At the DFT (r2SCAN) level, ordered LiMg0.5Zn0.5Ti6N8 in P4/mmm shows a mean interband contribution to Im ε between 800 and 2500 nm of 2.6, a spectrally averaged (700–1350 nm) volume-normalised absorption of a small nanosphere in water of 18.3 μm² per μm³ and a spectrally averaged (400–700 nm) volume-normalised absorption of a small nanosphere in water of 10.7 μm² per μm³.

According to DFT (r2SCAN), Ta2CN in P4/mmm has a mean interband contribution to Im ε between 800 and 2500 nm of 29.6, a spectrally averaged (700–1350 nm) volume-normalised absorption of a small nanosphere in water of 1.41 μm² per μm³ and a spectrally averaged (400–700 nm) volume-normalised absorption of a small nanosphere in water of 27.7 μm² per μm³.

At the DFT (r2SCAN) level, Sc4NbOs4Rh in P4/m shows a mean interband contribution to Im ε between 800 and 2500 nm of 12.1, a spectrally averaged (700–1350 nm) volume-normalised absorption of a small nanosphere in water of 7.1 μm² per μm³ and a spectrally averaged (400–700 nm) volume-normalised absorption of a small nanosphere in water of 9.5 μm² per μm³.